DFT results

Within DFT (r2SCAN), Au4Zn3Ga (I4/mmm) is found to have a cell volume V (16 atoms) of 253.9 Å³ and a volume per atom of 15.87 Å³.
Within DFT (PBEsol), cubic SrTiO3 (Pm-3m) is found to have a cell volume V (5 atoms) of 59.00 Å³.